Simulation summary

Calculations on FeNiSi2 (P21) with r²SCAN yield a cell volume (Z = 4) of 173.1 Å³.
Calculations on Rb2AgI3 (P-62m) with r²SCAN yield a cell volume (Z = 1) of 293.0 Å³.
Calculations on YAgGe (P-62m, No. 189) with GGA-PBE yield a cell volume of 188.4 Å³ and a number of formula units Z of 3.
Calculations on BaNiSi (P4/nmm, No. 129) with r²SCAN yield a cell volume of 163.2 Å³ and a number of formula units Z of 2.